Calculated properties

| crystal | space group | method | result |
|---|---|---|---|
| Ti3CAs | Cmcm | r2SCAN meta-GGA | unscreened Drude plasma energy 3.05 eV; minimum Drude plasma frequency over polarization directions 2.37 eV; lowest bulk plasmon energy 20.22 eV; solar absorptance at zero transmittance 47 %; T_lum (film thickness 10 nm) 28 %; hyperbolic spectral bandwidth Δ(ħω) 0.00 eV |
| Zr2Mg2Sc | I4/mmm | r2SCAN meta-GGA | unscreened Drude plasma energy 3.14 eV; minimum Drude plasma frequency over polarization directions 1.58 eV; lowest bulk plasmon energy 14.06 eV; plasmonic figure of merit −ε′/ε″ at 633 nm 0.18; solar absorptance at zero transmittance 39 %; T_lum (film thickness 10 nm) 21 % |
| Sn7Cu2Ba3 | Cmmm | r2SCAN meta-GGA | unscreened Drude plasma energy 3.47 eV; minimum Drude plasma frequency over polarization directions 2.37 eV; lowest bulk plasmon energy 11.47 eV; plasmonic figure of merit −ε′/ε″ at 633 nm 0.37; solar absorptance at zero transmittance 36 %; T_lum (film thickness 10 nm) 28 % |
| GaPdRuHf | I-4m2 | r2SCAN meta-GGA | unscreened Drude plasma energy 4.80 eV; minimum Drude plasma frequency over polarization directions 1.77 eV; lowest bulk plasmon energy 15.69 eV; solar absorptance at zero transmittance 45 %; T_lum (film thickness 10 nm) 23 %; hyperbolic spectral bandwidth Δ(ħω) 0.26 eV |
| Al2Co | P-62m | r2SCAN meta-GGA | unscreened Drude plasma energy 4.00 eV; minimum Drude plasma frequency over polarization directions 3.06 eV; lowest bulk plasmon energy 18.78 eV; solar absorptance at zero transmittance 48 %; T_lum (film thickness 10 nm) 29 %; hyperbolic spectral bandwidth Δ(ħω) 0.00 eV |
| Ga3Ni2Ba2 | C2/m | r2SCAN meta-GGA | unscreened Drude plasma energy 3.30 eV; minimum Drude plasma frequency over polarization directions 2.75 eV; lowest bulk plasmon energy 11.05 eV; plasmonic figure of merit −ε′/ε″ at 633 nm 0.01; solar absorptance at zero transmittance 45 %; T_lum (film thickness 10 nm) 29 % |
| Ru2KP2 | I4/mmm | r2SCAN meta-GGA | unscreened Drude plasma energy 3.54 eV; minimum Drude plasma frequency over polarization directions 2.38 eV; lowest bulk plasmon energy 15.59 eV; solar absorptance at zero transmittance 63 %; T_lum (film thickness 10 nm) 42 %; hyperbolic spectral bandwidth Δ(ħω) 0.00 eV |
| Rh4MgSc5 | P4/mmm | r2SCAN meta-GGA | unscreened Drude plasma energy 3.77 eV; minimum Drude plasma frequency over polarization directions 3.47 eV; lowest bulk plasmon energy 11.23 eV; plasmonic figure of merit −ε′/ε″ at 633 nm 0.39; solar absorptance at zero transmittance 42 %; T_lum (film thickness 10 nm) 42 % |
| GaZn6Rh5 | Immm | r2SCAN meta-GGA | unscreened Drude plasma energy 4.26 eV; minimum Drude plasma frequency over polarization directions 3.53 eV; lowest bulk plasmon energy 14.65 eV; plasmonic figure of merit −ε′/ε″ at 633 nm 0.21; solar absorptance at zero transmittance 41 %; T_lum (film thickness 10 nm) 24 % |
| Ag2LaSr | Amm2 | r2SCAN meta-GGA | unscreened Drude plasma energy 3.50 eV; minimum Drude plasma frequency over polarization directions 2.75 eV; lowest bulk plasmon energy 10.16 eV; plasmonic figure of merit −ε′/ε″ at 633 nm 0.46; solar absorptance at zero transmittance 38 %; T_lum (film thickness 10 nm) 43 % |
| CuNi2Co | P4/mmm | r2SCAN meta-GGA | unscreened Drude plasma energy 6.72 eV; minimum Drude plasma frequency over polarization directions 6.60 eV; lowest bulk plasmon energy 11.33 eV; plasmonic figure of merit −ε′/ε″ at 633 nm 0.82; solar absorptance at zero transmittance 28 %; T_lum (film thickness 10 nm) 24 % |
| CuRh3La2Si4 | P-4m2 | r2SCAN meta-GGA | unscreened Drude plasma energy 4.13 eV; minimum Drude plasma frequency over polarization directions 2.45 eV; lowest bulk plasmon energy 15.54 eV; plasmonic figure of merit −ε′/ε″ at 633 nm 0.36; solar absorptance at zero transmittance 39 %; T_lum (film thickness 10 nm) 40 % |
| Ti3Al4C6 | R-3m | r2SCAN meta-GGA | unscreened Drude plasma energy 2.82 eV; minimum Drude plasma frequency over polarization directions 0.69 eV; lowest bulk plasmon energy 21.53 eV; solar absorptance at zero transmittance 59 %; T_lum (film thickness 10 nm) 51 %; hyperbolic spectral bandwidth Δ(ħω) 0.34 eV |
| Zr2LaSi4 | Immm | r2SCAN meta-GGA | unscreened Drude plasma energy 3.69 eV; minimum Drude plasma frequency over polarization directions 3.30 eV; lowest bulk plasmon energy 15.79 eV; plasmonic figure of merit −ε′/ε″ at 633 nm 0.14; solar absorptance at zero transmittance 43 %; T_lum (film thickness 10 nm) 25 % |
| Li23Sr6 | Fm-3m | r2SCAN meta-GGA | unscreened Drude plasma energy 3.87 eV; lowest bulk plasmon energy 5.74 eV; plasmonic figure of merit −ε′/ε″ at 633 nm 5.1; solar absorptance at zero transmittance 11 %; T_lum (film thickness 10 nm) 71 %; average interband ε₂ between 800 and 2500 nm 11 |
| AlGaRuNi | F-43m | r2SCAN meta-GGA | unscreened Drude plasma energy 4.94 eV; lowest bulk plasmon energy 19.97 eV; solar absorptance at zero transmittance 45 %; T_lum (film thickness 10 nm) 29 %; average interband ε₂ between 800 and 2500 nm 26 |
| YbAgSb | Pnma | r2SCAN meta-GGA | unscreened Drude plasma energy 1.40 eV; minimum Drude plasma frequency over polarization directions 0.98 eV; lowest bulk plasmon energy 13.13 eV; solar absorptance at zero transmittance 59 %; T_lum (film thickness 10 nm) 28 %; hyperbolic spectral bandwidth Δ(ħω) 0.00 eV |
| Cu2Pd7 | P-31m | r2SCAN meta-GGA | unscreened Drude plasma energy 5.61 eV; minimum Drude plasma frequency over polarization directions 5.31 eV; lowest bulk plasmon energy 7.65 eV; plasmonic figure of merit −ε′/ε″ at 633 nm 0.78; solar absorptance at zero transmittance 27 %; T_lum (film thickness 10 nm) 24 % |
| Al7Zr | Fm-3m | r2SCAN meta-GGA | unscreened Drude plasma energy 6.61 eV; lowest bulk plasmon energy 16.17 eV; plasmonic figure of merit −ε′/ε″ at 633 nm 1.2; solar absorptance at zero transmittance 22 %; T_lum (film thickness 10 nm) 20 %; average interband ε₂ between 800 and 2500 nm 71 |
| Ba2IrO3 | Immm | r2SCAN meta-GGA | unscreened Drude plasma energy 3.05 eV; minimum Drude plasma frequency over polarization directions 0.18 eV; lowest bulk plasmon energy 2.35 eV; interband absorption onset energy 2.78 eV; energy width of the transparent range above the plasmon 0.43 eV; solar absorptance at zero transmittance 63 % |
| In2RhMgBa | P4/mmm | r2SCAN meta-GGA | unscreened Drude plasma energy 2.79 eV; lowest bulk plasmon energy 10.98 eV; solar absorptance at zero transmittance 53 %; T_lum (film thickness 10 nm) 24 %; hyperbolic spectral bandwidth Δ(ħω) 0.00 eV; average interband ε₂ between 800 and 2500 nm 13 |
| Pd9TaSb2 | P4/mmm | r2SCAN meta-GGA | unscreened Drude plasma energy 3.21 eV; minimum Drude plasma frequency over polarization directions 2.45 eV; plasmonic figure of merit −ε′/ε″ at 633 nm 0.06; solar absorptance at zero transmittance 41 %; T_lum (film thickness 10 nm) 17 %; hyperbolic spectral bandwidth Δ(ħω) 0.00 eV |
| ZnPt2Sr | R-3m | r2SCAN meta-GGA | unscreened Drude plasma energy 3.51 eV; minimum Drude plasma frequency over polarization directions 3.18 eV; lowest bulk plasmon energy 11.69 eV; plasmonic figure of merit −ε′/ε″ at 633 nm 0.06; solar absorptance at zero transmittance 41 %; T_lum (film thickness 10 nm) 27 % |
| β-brass (ZnCu) | - | r2SCAN meta-GGA | unscreened Drude plasma energy 9.88 eV; lowest bulk plasmon energy 2.49 eV; interband absorption onset energy 2.48 eV; energy width of the transparent range above the plasmon 0.00 eV; plasmonic figure of merit −ε′/ε″ at 633 nm 12; solar absorptance at zero transmittance 16 % |